With r²SCAN, we obtain for CaZn6Al in P4/mmm an elastic constant (C11) of 97.9 GPa, an elastic constant (C12) of 37.6 GPa, an elastic constant (C13) of 53.9 GPa, an elastic constant (C33) of 97.5 GPa, an elastic constant (C44) of 23.6 GPa and an elastic constant (C66) of 18.4 GPa.
With r2SCAN+rVV10, we obtain for Rb2Hg2PdBr8 in C2/m an elastic constant (C46) of -0.6 GPa.
With r2SCAN+rVV10, we obtain for Ba4Bi2O in I4mm an elastic constant (C11) of 66.6 GPa, an elastic constant (C12) of 22.3 GPa, an elastic constant (C13) of 20.1 GPa, an elastic constant (C33) of 51.7 GPa, an elastic constant (C44) of 17.2 GPa and an elastic constant (C66) of 26.9 GPa.
With r2SCAN+rVV10 and r2SCAN, we obtain for Al2SiTe in I-42d an elastic constant (C11) of 89.2 GPa, an elastic constant (C12) of 45.0 GPa, an elastic constant (C13) of 44.4 GPa, an elastic constant (C33) of 93.3 GPa, an elastic constant (C44) of 41.4 GPa and an elastic constant (C66) of 41.9 GPa.
With r²SCAN, we obtain for Ti2PdIn in P21/m an elastic constant (C44) of 35.0 GPa, an elastic constant (C55) of 10.8 GPa, an elastic constant (C66) of 61.9 GPa, an elastic constant (C15) of 10.9 GPa, an elastic constant (C25) of -2.4 GPa and an elastic constant (C35) of -5.9 GPa.
With r²SCAN, we obtain for Tl2Pt(CN)4 in P21/c an elastic constant (C46) of -1.2 GPa.
With r2SCAN+U, we obtain for Ba2MnSi2O7 in C2/c an elastic constant (C46) of -7.7 GPa.
With r²SCAN, we obtain for Re3S4Br in P21/c an elastic constant (C11) of 117 GPa, an elastic constant (C12) of 9.2 GPa, an elastic constant (C13) of 5.2 GPa, an elastic constant (C22) of 32.9 GPa, an elastic constant (C23) of 13.4 GPa and an elastic constant (C33) of 19.7 GPa.